DFT results

Cr(BF₄)F (space group C2/c) by r²SCAN+U → elastic constant (C46) -0.2 GPa
MgZn₂CrN₄ (space group Pmn2₁) by r²SCAN → elastic constant (C44) 57.6 GPa, elastic constant (C55) 64.7 GPa, elastic constant (C66) 65.9 GPa
Nb₄AlB (space group P4/mcc) by r²SCAN → elastic constant (C11) 286 GPa, elastic constant (C12) 152 GPa, elastic constant (C13) 125 GPa, elastic constant (C33) 324 GPa, elastic constant (C44) 138 GPa, elastic constant (C66) 121 GPa
Sr2Pb2CuFeO6 (space group Pmc21) by r²SCAN+U → elastic constant (C11) 174 GPa, elastic constant (C12) 42.1 GPa, elastic constant (C13) 44.7 GPa, elastic constant (C22) 135 GPa, elastic constant (C23) 40.3 GPa, elastic constant (C33) 133 GPa
Zn4MnSe5 (space group I-4) by r²SCAN+rVV10 → elastic constant (C16) 9.4 GPa
Y₃PtCu₃ (space group Imm2) by r²SCAN → elastic constant (C44) 14.4 GPa, elastic constant (C55) 16.0 GPa, elastic constant (C66) 24.9 GPa
Ca2Au4ZnGa3 (space group P-4m2) by r²SCAN → elastic constant (C11) 97.8 GPa, elastic constant (C12) 66.0 GPa, elastic constant (C13) 79.8 GPa, elastic constant (C33) 121 GPa, elastic constant (C44) 23.9 GPa, elastic constant (C66) 17.4 GPa
Mn₃Ni (space group P6₃/mmc) by r²SCAN → elastic constant (C11) 217 GPa, elastic constant (C12) 89.5 GPa, elastic constant (C13) 42.5 GPa, elastic constant (C33) 240 GPa, elastic constant (C44) 53.0 GPa
TaIr (space group P4/mmm) by r²SCAN → elastic constant (C11) 474 GPa, elastic constant (C12) 179 GPa, elastic constant (C13) 214 GPa, elastic constant (C33) 508 GPa, elastic constant (C44) 143 GPa, elastic constant (C66) 55.0 GPa
CsHg₂Br₅ (space group P2₁/m) by r²SCAN+rVV10 → elastic constant (C11) 29.1 GPa, elastic constant (C12) 8.4 GPa, elastic constant (C13) 15.4 GPa, elastic constant (C22) 29.7 GPa, elastic constant (C23) 8.0 GPa, elastic constant (C33) 24.7 GPa
AgRuF₇ (space group P2₁/c) by r²SCAN → elastic constant (C11) 30.8 GPa, elastic constant (C12) 11.2 GPa, elastic constant (C13) 14.9 GPa, elastic constant (C22) 32.4 GPa, elastic constant (C23) 6.4 GPa, elastic constant (C33) 28.5 GPa
Mn₂TiS₆ (space group C2/m) by r²SCAN+rVV10 → elastic constant (C46) 23.1 GPa